At the DFT (r2SCAN) level, tetragonal Fe₂AlB₂ (space group P4/mbm) shows a ΔE for the lowest-energy site swap of two unlike atoms of 2.33 eV.
According to DFT (r2SCAN), orthorhombic Ba₂ZnAs₂ (space group Ibam) (remark: another defect is cheaper) has a ΔE for the lowest-energy site swap of two unlike atoms of 3.33 eV.